DFT-r2SCAN run on rhombohedral Ag6PbF12 (No. 148) finished: unit-cell volume (hexagonal axes, Z = 3) = 875.5 Å³
SevenNet-0 (machine-learned potential) run on tetragonal ordered MgS0.8Se0.2 (No. 139) finished: unit-cell volume (20 atoms) = 370.0 Å³, volume per atom = 18.50 Å³
DFT-r2SCAN run on tetragonal CaCoN (No. 131) finished: unit-cell volume (Z = 2) = 89.34 Å³
DFT-r2SCAN run on tetragonal RbK2RuO4 (No. 82) finished: unit-cell volume = 324.6 Å³, number of formula units Z = 2
MACE-MPA-0 (machine-learned potential) run on LaRh2InPb (I4mm) finished: unit-cell volume (10 atoms) = 236.4 Å³
HISS run on trigonal ordered Sc4.5In1.5N (No. 164) finished: unit-cell volume (14 atoms) = 269.8 Å³
PET-OMat-S (machine-learned potential) run on cubic SrHfO3 finished: unit-cell volume (5 atoms) = 70.86 Å³
DFT-r2SCAN run on monoclinic Lu3GaC2F4 (No. 8) (remark: doubtful: two programs disagree under PBEsol) finished: unit-cell volume = 292.3 Å³, number of formula units Z = 2, volume per atom = 14.62 Å³